Computed values

We ran rMS-RPBEl on Zn2EuSb2 (P-3m1) and found that its total magnetization is 6.96 μB per formula unit.